Calculated properties

Formula	Symmetry	Theory	Result
Sc2TiNi4Si4	Immm	r2SCAN meta-GGA	Si 3p orbital occupancy per atom 3.2; DOS-weighted average of E − EF over occupied Si 3p states -3.47 eV
tetragonal Pr5Ir4Sn10	P4/mbm, No. 127	r2SCAN meta-GGA	Pr 5d orbital occupancy per atom 2.2; DOS-weighted average of E − EF over occupied Pr 5d states -2.27 eV; Ir 5d orbital occupancy per atom 8.2; DOS-weighted average of E − EF over occupied Ir 5d states -2.65 eV; Sn 5s orbital occupancy per atom 1.4; DOS-weighted average of E − EF over occupied Sn 5s states -7.64 eV
monoclinic Ca2Rh2Ga3Sn	Cm, No. 8	r2SCAN meta-GGA	Sn 5s orbital occupancy per atom 1.4; DOS-weighted average of E − EF over occupied Sn 5s states -7.65 eV; Sn 5p orbital occupancy per atom 2.9; DOS-weighted average of E − EF over occupied Sn 5p states -2.98 eV
monoclinic Sc4Ti2Si3N3	C2/c, No. 15	r2SCAN meta-GGA	N 2p orbital occupancy per atom 4.2; DOS-weighted average of E − EF over occupied N 2p states -4.70 eV
monoclinic GaAs3O9	Cc, No. 9	r2SCAN meta-GGA	Ga 4s orbital occupancy per atom 0.5; band center ε_4s − E_VBM of occupied Ga states -6.72 eV; Ga 4p orbital occupancy per atom 0.8; band center ε_4p − E_VBM of occupied Ga states -4.50 eV; As 4s orbital occupancy per atom 0.5; band center ε_4s − E_VBM of occupied As states -9.05 eV
monoclinic C18H6Ag2N14	P21/c, No. 14	r2SCAN+rVV10	Ag 4d orbital occupancy per atom 9.8; band center ε_4d − E_VBM of occupied Ag states -1.94 eV; C 2p orbital occupancy per atom 2.4; band center ε_2p − E_VBM of occupied C states -5.95 eV; N 2p orbital occupancy per atom 3.4; band center ε_2p − E_VBM of occupied N states -4.53 eV
Y2Ni4AlGe3	P-4m2	r2SCAN meta-GGA	Ge 4s orbital occupancy per atom 1.4; DOS-weighted average of E − EF over occupied Ge 4s states -9.29 eV; Ge 4p orbital occupancy per atom 3.1; DOS-weighted average of E − EF over occupied Ge 4p states -3.49 eV
BaSrIn2	P4/mmm	r2SCAN meta-GGA	Ba 5p orbital occupancy per atom 6.0; DOS-weighted average of E − EF over occupied Ba 5p states -14.17 eV; In 5s orbital occupancy per atom 1.6; DOS-weighted average of E − EF over occupied In 5s states -5.07 eV; In 5p orbital occupancy per atom 2.6; DOS-weighted average of E − EF over occupied In 5p states -1.11 eV
SrCa2Ag	P4mm	r2SCAN meta-GGA	Ag 4d orbital occupancy per atom 9.9; DOS-weighted average of E − EF over occupied Ag 4d states -4.93 eV
monoclinic CuGe2As3	Cc, No. 9	r2SCAN meta-GGA	Cu 3d orbital occupancy per atom 9.7; DOS-weighted average of E − EF over occupied Cu 3d states -3.10 eV; Ge 4s orbital occupancy per atom 1.4; DOS-weighted average of E − EF over occupied Ge 4s states -9.87 eV; Ge 4p orbital occupancy per atom 2.4; As 4s orbital occupancy per atom 1.6
KVO2(SO4)·H2O	P212121	r2SCAN meta-GGA	S 3p orbital occupancy per atom 1.2; band center ε_3p − E_VBM of occupied S states -6.03 eV; O 2p orbital occupancy per atom 4.8; band center ε_2p − E_VBM of occupied O states -2.75 eV
monoclinic Rb2MoCl2F4	C2/m, No. 12	r2SCAN+U	Rb 4p orbital occupancy per atom 6.0; band center ε_4p − E_VBM of occupied Rb states -9.10 eV; Mo 4d orbital occupancy per atom 3.6; band center ε_4d − E_VBM of occupied Mo states -3.54 eV; Cl 3p orbital occupancy per atom 5.6; band center ε_3p − E_VBM of occupied Cl states -1.92 eV
monoclinic AgCrTiS4	Cm, No. 8	r2SCAN meta-GGA	Ag 4d orbital occupancy per atom 9.8; band center ε_4d − E_VBM of occupied Ag states -3.43 eV; Cr 3d orbital occupancy per atom 4.7; band center ε_3d − E_VBM of occupied Cr states -2.28 eV; Ti 3d orbital occupancy per atom 2.6; band center ε_3d − E_VBM of occupied Ti states -3.17 eV
Zr2As2TeSe	Imm2	r2SCAN meta-GGA	Zr 4d orbital occupancy per atom 3.0; As 4s orbital occupancy per atom 1.6; DOS-weighted average of E − EF over occupied As 4s states -10.68 eV; As 4p orbital occupancy per atom 3.5; DOS-weighted average of E − EF over occupied As 4p states -2.77 eV; Te 5s orbital occupancy per atom 1.7
orthorhombic Y6Co2Sb	Immm, No. 71	r2SCAN meta-GGA	Sb 5p orbital occupancy per atom 3.8; DOS-weighted average of E − EF over occupied Sb 5p states -3.36 eV
tetragonal YPdAs2	P4/nmm, No. 129	r2SCAN meta-GGA	Y 4d orbital occupancy per atom 2.1; Pd 4d orbital occupancy per atom 9.3; DOS-weighted average of E − EF over occupied Pd 4d states -3.39 eV; As 4s orbital occupancy per atom 1.6; DOS-weighted average of E − EF over occupied As 4s states -11.15 eV; As 4p orbital occupancy per atom 3.5
FeRhTeO6	P42nm	r2SCAN+U	Te 5p orbital occupancy per atom 1.3; band center ε_5p − E_VBM of occupied Te states -7.06 eV; O 2p orbital occupancy per atom 5.0; band center ε_2p − E_VBM of occupied O states -4.28 eV
hexagonal Sc3Ru3Ge2P	P-62m, No. 189	r2SCAN meta-GGA	Sc 3d orbital occupancy per atom 1.9; DOS-weighted average of E − EF over occupied Sc 3d states -2.44 eV; Ru 4d orbital occupancy per atom 7.3; DOS-weighted average of E − EF over occupied Ru 4d states -2.61 eV; Ge 4s orbital occupancy per atom 1.4; DOS-weighted average of E − EF over occupied Ge 4s states -9.26 eV
monoclinic Ta3Nb6Rh	P21/m, No. 11	r2SCAN meta-GGA	Ta 5d orbital occupancy per atom 3.9; DOS-weighted average of E − EF over occupied Ta 5d states -1.76 eV; Nb 4d orbital occupancy per atom 4.2; DOS-weighted average of E − EF over occupied Nb 4d states -1.88 eV; Rh 4d orbital occupancy per atom 8.2; DOS-weighted average of E − EF over occupied Rh 4d states -3.28 eV
monoclinic C6H5IO	P21/c, No. 14	r2SCAN+rVV10	I 5p orbital occupancy per atom 3.7; band center ε_5p − E_VBM of occupied I states -3.42 eV
tetragonal FeRuRh2	P4/mmm, No. 123	r2SCAN meta-GGA	Fe 3d orbital occupancy per atom 6.5; DOS-weighted average of E − EF over occupied Fe 3d states -3.67 eV; Ru 4d orbital occupancy per atom 7.1; DOS-weighted average of E − EF over occupied Ru 4d states -3.10 eV; Rh 4d orbital occupancy per atom 8.2; DOS-weighted average of E − EF over occupied Rh 4d states -3.22 eV
monoclinic LiIn2NpCl6	C2/m, No. 12	r2SCAN+U	In 5s orbital occupancy per atom 1.9; band center ε_5s − E_VBM of occupied In states -2.73 eV; In 5p orbital occupancy per atom 0.6; Np 6d orbital occupancy per atom 1.7; Np 5f orbital occupancy per atom 4.2; band center ε_5f − E_VBM of occupied Np states -0.30 eV
hexagonal LaPdPtIn	P-6m2, No. 187	r2SCAN meta-GGA	Pt 5d orbital occupancy per atom 9.0; DOS-weighted average of E − EF over occupied Pt 5d states -3.22 eV; In 5s orbital occupancy per atom 1.2; DOS-weighted average of E − EF over occupied In 5s states -6.12 eV; In 5p orbital occupancy per atom 2.0; DOS-weighted average of E − EF over occupied In 5p states -2.99 eV
orthorhombic LaNiRu	Imma, No. 74	r2SCAN meta-GGA	Ru 4d orbital occupancy per atom 7.3; DOS-weighted average of E − EF over occupied Ru 4d states -2.30 eV
rhombohedral Rb6PbBr8	R-3, No. 148	r2SCAN+rVV10	Rb 4p orbital occupancy per atom 6.0; band center ε_4p − E_VBM of occupied Rb states -9.30 eV; Pb 6s orbital occupancy per atom 2.0; band center ε_6s − E_VBM of occupied Pb states -6.11 eV; Pb 6p orbital occupancy per atom 1.4; Br 4p orbital occupancy per atom 5.7
orthorhombic La3PdO	Pnma, No. 62	r2SCAN meta-GGA	O 2p orbital occupancy per atom 4.8; DOS-weighted average of E − EF over occupied O 2p states -5.04 eV
trigonal K3Y(AsO4)2	P-3m1, No. 164	r2SCAN meta-GGA	K 3p orbital occupancy per atom 6.0; band center ε_3p − E_VBM of occupied K states -11.44 eV; Y 4d orbital occupancy per atom 1.3; band center ε_4d − E_VBM of occupied Y states -3.08 eV; As 4s orbital occupancy per atom 0.5; band center ε_4s − E_VBM of occupied As states -7.86 eV
hexagonal Ba4Nb3O12	P63mc, No. 186	r2SCAN meta-GGA	Ba 5p orbital occupancy per atom 5.9; DOS-weighted average of E − EF over occupied Ba 5p states -10.27 eV; Nb 4d orbital occupancy per atom 2.6; DOS-weighted average of E − EF over occupied Nb 4d states -3.11 eV; O 2p orbital occupancy per atom 5.0; DOS-weighted average of E − EF over occupied O 2p states -1.71 eV
tetragonal Ti12PdIn3	P4/mmm, No. 123	r2SCAN meta-GGA	Ti 3d orbital occupancy per atom 2.9; DOS-weighted average of E − EF over occupied Ti 3d states -1.35 eV; Pd 4d orbital occupancy per atom 9.2; DOS-weighted average of E − EF over occupied Pd 4d states -3.77 eV; In 5s orbital occupancy per atom 1.2; DOS-weighted average of E − EF over occupied In 5s states -6.37 eV
Li2CrVO4	P2/m	r2SCAN+U	Cr 3d orbital occupancy per atom 4.1; band center ε_3d − E_VBM of occupied Cr states -3.21 eV; V 3d orbital occupancy per atom 3.2; band center ε_3d − E_VBM of occupied V states -2.68 eV; O 2p orbital occupancy per atom 5.1; band center ε_2p − E_VBM of occupied O states -4.50 eV
monoclinic Na2CeSnBr8	P2/m, No. 10	r2SCAN+rVV10	Br 4p orbital occupancy per atom 5.4; DOS-weighted average of E − EF over occupied Br 4p states -2.44 eV
orthorhombic indium bismuthide	Immm, No. 71	r2SCAN+rVV10	In 5s orbital occupancy per atom 1.4; DOS-weighted average of E − EF over occupied In 5s states -4.87 eV; In 5p orbital occupancy per atom 1.7; Bi 6s orbital occupancy per atom 1.7; DOS-weighted average of E − EF over occupied Bi 6s states -10.78 eV; Bi 6p orbital occupancy per atom 3.1